Simulation summary

## Mg2AsN3 [Cmc21], O on N's site, site 8b at 0.15 0.19 0.41, in equilibrium with the phases into which the crystal would decompose
r²SCAN with HSE06 band edges results
formation energy (E_F = E_g/2): 1.38 eV